DFT results

| compound | space group | method | result |
|---|---|---|---|
| Ce2NiRh5B2 | I4/mmm | MACE-MPA-0 (machine-learned potential) | cell volume V (Z = 2) 295.9 Å³; volume per atom 14.79 Å³ |
| YMnSi | Pnma, #62 | r2SCAN meta-GGA | unit cell volume 230.3 Å³; number of formula units Z 4 |
| Ga<sub>2</sub>Al<sub>2</sub>NP<sub>3</sub> | Cm, #8 | MACE-MPA-0 (machine-learned potential) | conventional cell volume 572.6 Å³; number of formula units Z 4 |
| Li<sub>2</sub>AgSb | F-43m, #216 | HSE06 hybrid DFT | unit-cell volume (Z = 4) 289.4 Å³ |
| Y4Zn3Al | R-3m | r2SCAN meta-GGA | conventional cell volume (hexagonal axes) 549.8 Å³; number of formula units Z 3; volume per atom 22.91 Å³ |
| Ca<sub>3</sub>Mg | Pm-3m, #221 | r²SCAN+rVV10 | unit cell volume (Z = 1) 145.6 Å³ |
| gallium telluride (GaTe) | R3m, #160 | HSE06+D3 | conventional cell volume (hexagonal axes, Z = 6) 344.0 Å³ |
| Mg<sub>5</sub>PdIn | P4/mmm, #123 | r2SCAN meta-GGA | volume of the conventional unit cell (Z = 1) 147.9 Å³ |
| TaNb<sub>4</sub>As<sub>5</sub> | C2/m, #12 | r2SCAN meta-GGA | volume of the unit cell 367.4 Å³; number of formula units Z 2 |
| SrCaSn2TeS3 | Pm | r2SCAN meta-GGA | unit cell volume 230.3 Å³; number of formula units Z 1 |
| Na<sub>2</sub>PdH<sub>4</sub> | I4/mmm, #139 | r²SCAN+rVV10 | volume of the conventional unit cell (Z = 2) 177.4 Å³ |
| Ru<sub>2</sub>Pt | P-3m1, #164 | r2SCAN meta-GGA | unit-cell volume 42.45 Å³; number of atoms in the cell 3 |